Computed values

[PET-OMat-S (machine-learned potential)] Pt3Mg2In [P4/mmm]: conventional cell volume = 100.7 Å³, number of atoms in the cell = 6, volume per atom = 16.78 Å³